Calculated properties

formula  space group  method  result
Lu3C2  P-3m1  DFT-LDA  cell volume (Z = 1) 88.45 Å³
SrSnS3  R-3c, rhombohedral  PBEsol+D3  volume of the unit cell (hexagonal axes) 713.3 Å³; number of atoms in the cell 30
Li5HCl4  I4/mmm  SevenNet-0+D3(BJ) (machine-learned potential)  cell volume V (20 atoms) 297.0 Å³; volume per atom 14.85 Å³
AuBi  P4/mmm, tetragonal  rSCAN  volume of the conventional unit cell 47.39 Å³; number of formula units Z 1; volume per atom 23.69 Å³
LuOCl (lutetium oxychloride)  Pmmn, orthorhombic  HSE06+D3  unit-cell volume 121.1 Å³; number of atoms in the cell 6
Mg4InGaNb2N8  Pm  r2SCAN meta-GGA  unit cell volume 210.6 Å³; number of formula units Z 1
PdAsSe  C2/c, monoclinic  r²SCAN+rVV10  volume of the unit cell 511.2 Å³; number of atoms in the cell 24
Ag2CuSn  I-4m2, tetragonal  DFT (PBEsol)  volume of the unit cell (Z = 2) 134.6 Å³; volume per atom 16.82 Å³
CuMg2IrO6  P1, triclinic  r2SCAN meta-GGA  volume of the unit cell (10 atoms) 102.8 Å³
Cs2Cd3PbBi4  P-4m2, tetragonal  r2SCAN meta-GGA  unit cell volume 366.7 Å³; number of atoms in the cell 10
CuAsSe2  Pnma, orthorhombic  r²SCAN+rVV10  cell volume 348.0 Å³; number of atoms in the cell 16; volume per atom 21.75 Å³
NaCl-type tin selenide  -  vdW-DF  cell volume (Z = 4) 245.0 Å³
HoCr2Al10  Cmcm, orthorhombic  DFT (PBE)  volume of the conventional unit cell 858.0 Å³; number of atoms in the cell 52
In2AlP2As  P3m1, trigonal  PBE+D3  unit cell volume (6 atoms) 150.4 Å³
Y4PBr6  Pbam, orthorhombic  r²SCAN+rVV10  unit cell volume (Z = 2) 706.0 Å³; volume per atom 32.09 Å³
PrLuSe3  Cmcm, orthorhombic  RPBE  cell volume (20 atoms) 550.4 Å³
Fe3Ge  Fm-3m  r2SCAN meta-GGA  unit cell volume (Z = 4) 190.4 Å³; volume per atom 11.90 Å³
Bi4SeS4Te  Cm, monoclinic  PET-OMat-S+D3(BJ) (machine-learned potential)  conventional cell volume 548.9 Å³; number of formula units Z 2
LaNi2Sn  R-3m, rhombohedral  SevenNet-l3i5 (machine-learned potential)  volume of the conventional unit cell (hexagonal axes, Z = 3) 241.6 Å³
Mg5PdAl  P4/mmm, tetragonal  rev-vdW-DF2  unit cell volume (7 atoms) 147.2 Å³
chalcopyrite cadmium tin arsenide  -  AM05  volume of the unit cell 451.3 Å³; number of atoms in the cell 16
NiHg4As4P6  F-43m, cubic  r²SCAN+rVV10  volume of the conventional unit cell (Z = 4) 1270 Å³; volume per atom 21.16 Å³
MgTaPtAu  P4mm, tetragonal  DFT (PBEsol)  cell volume V (4 atoms) 65.37 Å³; volume per atom 16.34 Å³
Ni2GaAl  Fm-3m, cubic  DFT-LDA  unit-cell volume 183.4 Å³; number of formula units Z 4